Calculated properties

Crystal & Symmetry & Case & Theory & Remark & Highest Γ-point phonon frequency [1/cm] \\
\hline
CaGd₂O₄ & Pnma, No. 62 & - & r2SCAN & without LO-TO splitting & 620 \\
Heusler TiCo2Al & Fm-3m & - & SevenNet-l3i5 (machine-learned potential) & without LO-TO splitting & 260 \\
Na₃Sr₂TaO₆ & C2/m, No. 12 & - & r2SCAN & without LO-TO splitting & 661 \\
CrMo₂Co₆Zn₃ & Cmmm, No. 65 & in the CrMo₂Ir₆Zn₃ lattice & PBEsol & without LO-TO splitting & 230 \\
LiTiOF₃ & P2₁, No. 4 & - & r²SCANh & without LO-TO splitting & 869 \\
Sn₆SiO₈ & F4̄3m, No. 216 & - & r²SCANh & without LO-TO splitting & 841 \\
Nb₃MoS₈ & R3m, No. 160 & (0001) plane strained biaxially by -3% & rVV10 & without LO-TO splitting & 389 \\
Mn₂In₂O₇ & Fd3̄m, No. 227 & - & r²SCAN+U & without LO-TO splitting & 751 \\
Sc₂FeCo₃ & P6₃/mmc, No. 194 & - & PBEsol & without LO-TO splitting & 319 \\
Hf2ZrGeO8 & C222 & - & r2SCAN & without LO-TO splitting & 839 \\
B₂SeS₂ & I4₁md, No. 109 & - & r2SCAN & without LO-TO splitting & 822 \\
Pb₇S₅Se₂ & R3̄m, No. 166 & - & PBEsol & without LO-TO splitting & 229 \\
Cu₂Ga₂Se₃S & C2, No. 5 & - & PET-OMat-S+D3(BJ) (machine-learned potential) & without LO-TO splitting & 326 \\
Cd₂HgSe₂Te & P3m1, No. 156 & - & r2SCAN & without LO-TO splitting & 177 \\
strontium superoxide & P2/m, No. 10 & - & PBEsol & without LO-TO splitting & 1383 \\
ZnGeO3 & Amm2 & +0.8% uniaxial strain along [010] & r2SCAN & without LO-TO splitting & 838 \\